[SG4] trigonal Ta₃W₂CN₄ (P3m1, trigonal): unit-cell volume = 104.8 Å³, number of formula units Z = 1, volume per atom = 10.48 Å³
[PET-OMat-S (machine-learned potential)] tetragonal NiPt₂ (I4/mmm, tetragonal): volume of the conventional unit cell (6 atoms) = 84.41 Å³
[DFT-r2SCAN] La2Si6O15 (P63/m): unit cell volume (46 atoms) = 635.7 Å³
[vdW-DF3-opt2] heazlewoodite (Ni₃S₂): conventional cell volume (hexagonal axes, Z = 3) = 198.2 Å³
[DFT-PBEsol] tetragonal AuSn₂ (I4/mmm, tetragonal): cell volume V = 137.5 Å³, number of formula units Z = 2
[DFT-r2SCAN] BaTiO3 (I-43m): unit cell volume = 518.4 Å³, number of atoms in the cell = 40
[GAM] Cs5CuAs2 (R-3m): cell volume (hexagonal axes) = 1068 Å³, number of formula units Z = 3
[DFT (LDA)] trigonal NiAs₂O₆ (P3̄1m, trigonal): cell volume (9 atoms) = 84.58 Å³, volume per atom = 9.398 Å³
[DFT-r2SCAN] tetragonal Sr₃Cu₂Fe₂O₅S₂ (I4/mmm, tetragonal): unit cell volume (Z = 2) = 405.3 Å³, volume per atom = 14.47 Å³
[DFT-r2SCAN] Y2ScS3 (P-3m1): unit-cell volume = 119.7 Å³, number of atoms in the cell = 6
[DFT-r2SCAN] hexagonal MnAl₂Pb (P6₃/mmc, hexagonal) (remark: doubtful): volume of the unit cell = 158.0 Å³, number of formula units Z = 2
[SevenNet-l3i5 (machine-learned potential)] triclinic HfSnGe₂O₈ (P1̄, triclinic): conventional cell volume = 134.0 Å³, number of formula units Z = 1
[PBE+U] VBi2CrO6 (C2/c): volume of the unit cell (40 atoms) = 506.0 Å³
[SevenNet-0 (machine-learned potential)] rhombohedral Li₂ClBr (R3̄m, rhombohedral): unit cell volume (hexagonal axes) = 226.0 Å³, number of formula units Z = 3
[DFT-r2SCAN] BaLa3As3S (Cmcm): conventional cell volume = 975.4 Å³, number of atoms in the cell = 32
[DFT-r2SCAN] tetragonal PdAlCr₄S₈ (I4̄m2, tetragonal): conventional cell volume = 498.1 Å³, number of atoms in the cell = 28, volume per atom = 17.79 Å³
[DFT-HSE06] Mg3La2O6 (R3m): unit cell volume (hexagonal axes) = 502.9 Å³, number of formula units Z = 3
[DFT-PBEsol] orthorhombic TiPdGe (Pnma, orthorhombic): unit cell volume = 182.1 Å³, number of atoms in the cell = 12
[HSE06+D3] BaSrAsF (P21/c): unit cell volume (16 atoms) = 425.3 Å³, volume per atom = 26.58 Å³
[DFT-HSE06] cubic AuSnSb (F4̄3m, cubic): conventional cell volume = 312.3 Å³, number of formula units Z = 4
[DFT-r2SCAN] Hg4S3Se (R3m): unit cell volume (hexagonal axes) = 645.3 Å³, number of formula units Z = 3, volume per atom = 26.89 Å³
[BEEF-vdW] cubic W₃Ir (Pm3̄n, cubic): unit cell volume (Z = 2) = 127.0 Å³, volume per atom = 15.87 Å³
[PBE+D3(BJ)] orthorhombic AlB₇N₈ (Imm2, orthorhombic): volume of the conventional unit cell = 310.6 Å³, number of atoms in the cell = 32, volume per atom = 9.706 Å³
[HSEsol] 1T-PdSe₂ (P3̄m1, trigonal): volume of the unit cell (Z = 1) = 57.38 Å³